Within HSE06, a random alloy of Ni2.167Zn0.833V2O8 (Cmce) is found to have a computed band-gap energy of 4.04 eV. Within HSE06, NaTlGa2Cl8 (R-3) is found to have a computed band-gap energy of 6.21 eV. SrPdCu₂ (R3̄m, no. 166) was studied in HSE06, where its computed band-gap energy equals 0.00 eV. CaCu2SiS4 (I-42m) was studied in optPBE-vdW, where its computed band-gap energy equals 1.75 eV. Within r2SCAN, YAl₃C₃ (P6₃/mmc, no. 194) is found to have a computed band-gap energy of 0.22 eV. As measured, Mg2Ge (Fm-3m) has a band gap of 0.54 eV (antifluorite, 298 K). Within r2SCAN, antifluorite Mg2Ge (Fm-3m) is found to have a computed band-gap energy of 0.43 eV. Within HSE12, a (112̄0)-oriented film of CuIrS₂ (about 14 Å thick (on the ordered crystal's own axes), with Ti for the outermost Ir) is found to have a computed band-gap energy of 0.00 eV. Within HSE06, Hf₂Ni₄ZnGa (P3̄m1, no. 164) (+1.6% uniaxial strain along [1-100]) is found to have a computed band-gap energy of 0.00 eV. Sb₃GaS₄Te₂ (Cm, no. 8) was studied in HISS+SOC, where its computed band-gap energy equals 1.13 eV. Within HSE06, Sc₂CS (P6₃/mmc, no. 194) is found to have a computed band-gap energy of 0.37 eV. Within LC-ωPBE, LuScCu₂O₂Se₂ (P4mm, no. 99) (at 10 GPa) is found to have a computed band-gap energy of 7.22 eV. Rb₂MgCdF₆ (Fm3̄m, no. 225) (+2% biaxial strain in the (001) plane, other dimensions held) was studied in HLE16, where its computed band-gap energy equals 6.76 eV.